Calculated properties

tetragonal La₂NiCu₃Si₄ [P4̄m2]
functional: DFT (r2SCAN)
resistivity–mean free path product along the worst axis: 13.9 ×10⁻¹⁶ Ω m²

orthorhombic YPdSi [Imm2]
functional: DFT (r2SCAN)
resistivity–mean free path product along the worst axis: 55.5 ×10⁻¹⁶ Ω m²

monoclinic Gd₅YN₆ [C2/m]
functional: DFT (r2SCAN)
resistivity–mean free path product along the worst axis: 296 ×10⁻¹⁶ Ω m²
current spin polarisation P: 100 %

monoclinic Ni₃Rh [C2/m]
functional: DFT (r2SCAN)
resistivity–mean free path product along the worst axis: 8.22 ×10⁻¹⁶ Ω m²
current spin polarisation P: 19 %

orthorhombic Ca₃Cu₄Si₄ [Immm]
functional: DFT (r2SCAN)
resistivity–mean free path product along the worst axis: 19.0 ×10⁻¹⁶ Ω m²

orthorhombic V₂RuGa [Immm]
functional: DFT (r2SCAN)
resistivity–mean free path product along the worst axis: 31.9 ×10⁻¹⁶ Ω m²

orthorhombic La₂Pd₄Ga₃ [Cmce]
functional: DFT (r2SCAN)
resistivity–mean free path product along the worst axis: 25.9 ×10⁻¹⁶ Ω m²

tetragonal La₃IrS₂ [I4/mmm]
functional: r2SCAN+rVV10
resistivity–mean free path product along the worst axis: 30.4 ×10⁻¹⁶ Ω m²